Computed values

crystal; symmetry; theory; me* [mₑ]
AgCrO₂F₂; P2₁/m; r²SCAN+U; 6.00
Na₂ScSbS₄; Imma; r²SCAN; 0.85
MgZrIrAl; F4̄3m; SG4; 1.25
Ba₂Pt₃O₈; R3̄m; r²SCAN; 2.50